1. rhombohedral tin zirconium chloride (SnZrCl6) [R-3, No. 148]: PET-OMAD-S (machine-learned potential) unit cell volume (hexagonal axes, 24 atoms) 655.2 Å³, volume per atom 27.30 Å³
2. In3AlN4 [Cm]: DFT (r2SCAN) conventional cell volume 453.0 Å³, number of formula units Z 4
3. trigonal Al2NAs [P3m1, No. 156]: DFT (r2SCAN) volume of the unit cell 63.68 Å³, number of formula units Z 1
4. monoclinic SnSi4O9 [C2, No. 5]: hybrid DFT (HSE06) cell volume V (28 atoms) 312.4 Å³
5. monoclinic Sb4Te4SeS [P2/m, No. 10]: rVV10 unit cell volume (10 atoms) 315.9 Å³, volume per atom 31.59 Å³
6. orthorhombic LaSrNSe [Pca21, No. 29]: DFT (PBEsol) unit-cell volume (16 atoms) 410.6 Å³
7. La3YTe4F4 [P2/m]: PET-MAD-S 1.6 (machine-learned potential) unit-cell volume 327.6 Å³, number of formula units Z 1
8. tetragonal yttrium copper gold germanide (Y2Cu3AuGe4) [P-4m2, No. 115]: DFT (r2SCAN) volume of the conventional unit cell (10 atoms) 175.1 Å³
9. Sr2Zr3O8 [C2/m]: rigid-ion Morse (force field) unit-cell volume 413.5 Å³, number of formula units Z 2
10. tetragonal iridium indium oxide (IrInO4) [I41md, No. 109]: SevenNet-l3i5 (machine-learned potential) unit cell volume 293.0 Å³, number of formula units Z 4
11. CuPt-ordered GaInSb2: PET-MAD-S 1.6 (machine-learned potential) unit cell volume (hexagonal axes) 384.0 Å³, number of formula units Z 3, volume per atom 32.00 Å³
12. B2 WTa: DFT (PBEsol) cell volume V 32.97 Å³, number of atoms in the cell 2
13. triclinic hafnium niobium tungsten carbide (Hf4Nb3WC6) [P1, No. 1]: DFT (r2SCAN) unit cell volume (Z = 1) 184.3 Å³
14. rhombohedral cesium rubidium palladium hydride (CsRbPdH2) [R3m, No. 160]: DFT (r2SCAN) unit-cell volume (hexagonal axes) 464.0 Å³, number of formula units Z 3
15. monoclinic VCrCoCaSe6 [C2/m, No. 12]: DFT (r2SCAN) unit cell volume 928.8 Å³, number of formula units Z 4, volume per atom 23.22 Å³
16. orthorhombic scandium zinc oxide (Sc3ZnO) [Cmcm, No. 63]: hybrid DFT (HSE06) conventional cell volume (Z = 4) 335.0 Å³, volume per atom 16.75 Å³